{"compound": "Au4Pd3", "space_group": "I4/mmm", "method": "PBEsol", "remark": "doubtful", "density of states within about 0.2 eV of the Fermi level [states/eV per atom]": 0.650}
{"compound": "CoHfIrSc", "space_group": "F-43m", "system": "-1% biaxial strain in the (110) plane", "method": "r2SCAN", "density of states within about 0.2 eV of the Fermi level [states/eV per atom]": 0.311, "mean Fermi velocity [10⁵ m/s]": 5.049, "spin polarisation near the Fermi level [%]": 68.87, "largest spin moment on one atom [μB]": 1.428}
{"compound": "BaLaTe2", "space_group": "R-3m", "method": "LDA", "density of states within about 0.2 eV of the Fermi level [states/eV per atom]": 0.482, "mean Fermi velocity [10⁵ m/s]": 5.476}
{"compound": "CFe2ScV", "space_group": "P4/mmm", "method": "HSE03", "remark": "doubtful: a missing or small moment may come from starting with too little spin, or none", "density of states within about 0.2 eV of the Fermi level [states/eV per atom]": 0.650}
{"compound": "MoNTa", "space_group": "P4/nmm", "system": "+2% uniaxial strain along [001], other dimensions held", "method": "vdW-DF3-opt2", "density of states within about 0.2 eV of the Fermi level [states/eV per atom]": 0.268}
{"compound": "CrK2O2", "space_group": "P-3m1", "method": "PBEsol", "density of states within about 0.2 eV of the Fermi level [states/eV per atom]": 0.282, "spin polarisation near the Fermi level [%]": 40.40, "largest spin moment on one atom [μB]": 2.589}
{"compound": "Sc4P3Se", "space_group": "Pm-3m", "method": "HSE06", "density of states within about 0.2 eV of the Fermi level [states/eV per atom]": 0.167}
{"compound": "Co2Fe3Mn3Ni2", "space_group": "P4mm", "system": "-1.5% biaxial strain in the (001) plane", "method": "PBEsol", "remark": "doubtful", "density of states within about 0.2 eV of the Fermi level [states/eV per atom]": 1.370, "spin polarisation near the Fermi level [%]": 15.21, "largest spin moment on one atom [μB]": 2.186, "energy relative to the unstrained cell [meV/atom]": 3.828, "mean in-plane stress, positive in tension [GPa]": -4.554}